PtBaTe (P6<sub>3</sub>/mmc), (11-20) slab, 4.6-Å-thick slab by r2SCAN meta-GGA → γ<sub>surf</sub> 0.41 J m-2
ScOBr (Pnma) by r2SCAN+rVV10 → G 24 GPa, tensile modulus 59 GPa
Sr<sub>3</sub>Ge<sub>4</sub>Si<sub>2</sub> (C2/m) by r2SCAN meta-GGA → worst-axis ρ<sub>0λ</sub> 38.1 ×10⁻¹⁶ Ω m²
glassy Co<sub>55</sub>Fe<sub>18</sub>Sc<sub>5</sub>B<sub>22</sub> by r2SCAN meta-GGA (remark: a learned potential made the glass) → dens. 7.57 g/cm³
AgCu7 (Fm-3m) by N12 → Poisson's ratio from the Hill-averaged bulk and shear moduli 0.329, longitudinal acoustic velocity (polycrystalline average) 4.609 km s⁻¹, polycrystalline transverse sound velocity 2.329 km s⁻¹, Debye characteristic temperature from elastic data 336.1 K
MnCr<sub>2</sub>Mo<sub>3</sub>B<sub>4</sub> (Amm2) by r2SCAN meta-GGA → maximum sphere-projected spin moment 2.79 Bohr magnetons
AsTe (P-1) by r2SCAN+rVV10 → number of 5p electrons per tellurium atom in filled states 4.1, occupied Te 5p band center relative to the Fermi level -2.91 eV
InMn (Pm-3m) by r2SCAN meta-GGA (remark: not the ground state) → cell volume per atom 19.0 Å³/atom
Sr<sub>7</sub>HfB<sub>6</sub>O<sub>18</sub> (R-3), Ni<sub>Hf</sub> by r2SCAN with HSE06 band edges (remark: further charges may be stable) → trap level E<sub>t</sub> − E<sub>v</sub> (3-/4-) 6.07 eV
La3CuSnSe7 (P63), (10-10) surface, ending in half a plane of Cu over Se by r2SCAN+rVV10 → energy of filled surface states above the top of the valence band 0.27 eV, isotropic surface stress f (tensile positive) 0.2 N/m
zincblende BP (F-43m), (331) slab by r2SCAN+rVV10 (remark: may be polar) → γ<sub>surf</sub> 2.64 J m-2
C<sub>11</sub>H<sub>10</sub>Cu<sub>2</sub>I<sub>2</sub>N<sub>2</sub>S (P-1) by r2SCAN+rVV10 → K<sub>0</sub> 18 GPa
Ga<sub>2</sub>Zn<sub>3</sub>Ni<sub>3</sub> (Pmmm) by HSE06 hybrid DFT → density of states within about 0.2 eV of the Fermi energy 0.291 states/eV per atom, Hill shear modulus 47.74 GPa, Hill-averaged Young's modulus 128.0 GPa, Poisson's ratio from the Hill-averaged bulk and shear moduli 0.341, longitudinal acoustic velocity (polycrystalline average) 4.845 km s⁻¹, polycrystalline transverse sound velocity 2.382 km s⁻¹
Nb<sub>2</sub>SnO<sub>6</sub> (R3) by r2SCAN meta-GGA → density-of-states mass of conduction electrons 19 mₑ, effective density of states in the conduction band at 300 K 2.1e+21 per cm³, energy separation between the two lowest conduction bands 0.33 eV, effective mass (holes) 3.4 mₑ, m*<sub>DOS</sub>,h 13 mₑ, hole effective density of states (Nv) at 300 K 1.1e+21 per cm³
AlSCl (P2<sub>1</sub>/m) by HSE06+BSE → ground-state direct-exciton binding energy 1.042 eV, energy of the lowest optically active exciton 4.364 eV, refractive index n at 589 nm with electron-hole interaction 1.956
NbCs<sub>2</sub>I<sub>4</sub>F<sub>2</sub> (I4/mmm) by HSE06 hybrid DFT → calculated band gap 2.70 eV
Fe<sub>7</sub>Y<sub>3</sub>Si<sub>2</sub> (R-3m) by r2SCAN meta-GGA → ΔH<sub>f</sub> -0.24 eV per atom
Im-3m Na(100) on Cmce Ba2PdF6(100) by r2SCAN+rVV10 → shortest nearest-neighbor distance across the interface 2.14 angstrom, interfacial dipole -2.13 eV
AlIn<sub>2</sub>N<sub>3</sub> (Cmc2<sub>1</sub>) by DD-RSH-CAM with spin-orbit coupling → calculated difference between the lowest direct and fundamental band gaps (E<sub>dir</sub> − E<sub>g</sub>) in DD-RSH-CAM 0.00 eV
CrNi6Rh (P-6m2) by r2SCAN meta-GGA → Bader partial charge averaged over Cr sites 0.81 e, Bader partial charge averaged over Ni sites -0.09 e, Bader partial charge averaged over Rh sites -0.28 e
TaInSr<sub>2</sub>O<sub>6</sub> (C2/m), Pm<sub>Sr</sub>, Δμ at the growth limit of lowest defect ΔH<sub>f</sub> by r2SCAN with HSE06 band edges → defect formation energy at the valence band maximum (q = +1) -3.11 eV, defect formation energy at the valence band maximum (q = 0) 2.00 eV, defect formation energy at the valence band maximum (q = -1) 7.17 eV
Li3Hg2In3S8 (P-4) by DFT-LDA (remark: doubtful: it includes the strain energy of another functional's geometry) → ΔH<sub>f</sub> -0.83 eV per atom
Sc<sub>4</sub>GeS<sub>3</sub> (R-3m) by r2SCAN meta-GGA → cell volume per atom 18.6 Å³/atom
Y2ScAu2 (P4/mbm) by r2SCAN meta-GGA → Y-4d N(E<sub>F</sub>) per eV per Y atom 1.17, Sc-3d N(E<sub>F</sub>) per eV per Sc atom 1.48, Au-5d N(E<sub>F</sub>) per eV per Au atom 0.064
AuNiCa<sub>3</sub> (C2/m) by r2SCAN meta-GGA → bare plasma frequency ω<sub>pl</sub> 2.77 eV, r.m.s. Fermi speed 3.39 ×10⁵ m/s, resistivity–mean free path product (ρλ) 24.4 ×10⁻¹⁶ Ω m², lowest Drude plasma frequency 2.66 eV, plasma frequency along the direction where it is highest 2.85 eV, ρλ product along the best axis 20.3 ×10⁻¹⁶ Ω m²
Sr2Ni4SnGe3 (P-4m2) by r2SCAN meta-GGA → avg. Bader vol. (Sr) 17.4 Å3, avg. Bader vol. (Ni) 16.0 Å3, avg. Bader vol. (Sn) 21.5 Å3, avg. Bader vol. (Ge) 20.1 Å3
Tl2Zn3RuF12 (R-3m) by r2SCAN meta-GGA → net magnetization 0.082 T
SmCH (C2/m) by r2SCAN meta-GGA → bare plasma frequency ω<sub>pl</sub> 3.21 eV, r.m.s. Fermi speed 5.19 ×10⁵ m/s, resistivity–mean free path product (ρλ) 26.9 ×10⁻¹⁶ Ω m², lowest Drude plasma frequency 2.49 eV, plasma frequency along the direction where it is highest 4.09 eV, ρλ product along the best axis 17.9 ×10⁻¹⁶ Ω m²
Sc<sub>2</sub>NaF<sub>7</sub> (Cmmm) by r2SCAN meta-GGA → cell volume per atom 13.6 Å³/atom
Sn<sub>2</sub>Ba<sub>3</sub>O<sub>7</sub> (Cmmm), +2% biaxial (001) strain at constant perpendicular cell length by r2SCAN meta-GGA → average nearest-neighbour interatomic distance 2.256 angstrom, shortest bond length from Ba to its first coordination sphere 2.806 angstrom, maximum first-shell bond length around barium 2.960 angstrom
CeFr<sub>3</sub>F<sub>6</sub> (C2/m) by r2SCAN+U → E_above_hull 0.0 meV per atom, mass per unit volume 5.78 g/cm³
Ag<sub>2</sub>ZrB<sub>2</sub>O<sub>6</sub> (C2/m) by r2SCAN meta-GGA → E_above_hull 50 meV per atom, cohesive energy 5.91 eV per atom, mass per unit volume 5.42 g/cm³